compound	theory	remark	result
Ba2CaWO6 (101) (I4/m)/MoTe2 (0001) (P63/mmc) interface	r2SCAN+rVV10 with HSE06 band edges	-	VBM of the film relative to the substrate -0.212 eV; CBM of the film relative to the substrate 2.82 eV
MgAl2Se4 (0001) (R-3m)/MgF2 (110) (P42/mnm) interface	r2SCAN+rVV10 with HSE06 band edges	-	VBM of the film relative to the substrate 6.06 eV; CBM of the film relative to the substrate -1.61 eV
SrO (100) (Fm-3m)/GeTe (100) (Fm-3m) interface	r2SCAN+rVV10 with HSE06 band edges	-	VBM of the film relative to the substrate -2.82 eV; CBM of the film relative to the substrate 1.68 eV
Ge4As2Te7 (0001) (R-3m)/Rb2Te (111) (Fm-3m) interface	r2SCAN+rVV10 with HSE06 band edges	-	VBM of the film relative to the substrate 0.248 eV
CuBr (100) (F-43m)/AgCuS (010) (Cmcm) interface	r2SCAN+rVV10 with HSE06 band edges	-	VBM of the film relative to the substrate -0.282 eV; CBM of the film relative to the substrate 0.777 eV
Si3N4 (11-20) (P63/m)/InAs (110) (F-43m) interface	r2SCAN+rVV10 with HSE06 band edges	-	VBM of the film relative to the substrate -2.57 eV; CBM of the film relative to the substrate 2.93 eV
RbCaF3 (100) (Pm-3m)/NiF2 (100) (P42/mnm) interface, lattice match 3	r2SCAN+rVV10 with HSE06 band edges	-	VBM of the film relative to the substrate -1.75 eV; CBM of the film relative to the substrate 0.974 eV
R-3m CdCN2(01-12) on P42/mnm MgF2(101)	r2SCAN+rVV10 with HSE06 band edges	-	VBM of the film relative to the substrate 4.34 eV; CBM of the film relative to the substrate -1.70 eV
P42/nmc ZrO2(100) on C2/c Lu2SiO5(20-1)	r2SCAN+rVV10 with HSE06 band edges	-	VBM of the film relative to the substrate -0.20 eV; CBM of the film relative to the substrate -1.02 eV
CsBr (110) (Pm-3m)/GeSe (001) (Pnma) interface	r2SCAN+rVV10 with HSE06 band edges	-	VBM of the film relative to the substrate -1.92 eV; CBM of the film relative to the substrate 2.31 eV
AlAs (100) (F-43m)/CuBr (100) (F-43m) interface, lattice match 2	r2SCAN+rVV10 with HSE06 band edges	not checked against measurements	VBM of the film relative to the substrate -0.29 eV; CBM of the film relative to the substrate -0.50 eV
Pnma CaSnO3(010) on Fd-3m Si(100), fit 3	r2SCAN+rVV10 with HSE06 band edges	-	VBM of the film relative to the substrate -3.22 eV; CBM of the film relative to the substrate -0.123 eV
MoTe2 (0001) (P63/mmc)/InSb (110) (F-43m) interface, lattice match 3	r2SCAN+rVV10 with HSE06 band edges	-	VBM of the film relative to the substrate -0.516 eV; CBM of the film relative to the substrate 0.603 eV
PbTiO3 (210) (P4mm)/RuSe2 (100) (Pa-3) interface	r2SCAN+rVV10 with HSE06 band edges	-	VBM of the film relative to the substrate -0.29 eV; CBM of the film relative to the substrate 1.34 eV
Fm-3m BaSe(100) on C2/c BiO2(11-1)	r2SCAN+rVV10 with HSE06 band edges	-	VBM of the film relative to the substrate 1.70 eV; CBM of the film relative to the substrate 2.05 eV
Fd-3m Lu2Ti2O7(110) on Fd-3m Ge(110)	r2SCAN+rVV10 with HSE06 band edges	-	VBM of the film relative to the substrate -3.75 eV; CBM of the film relative to the substrate -0.154 eV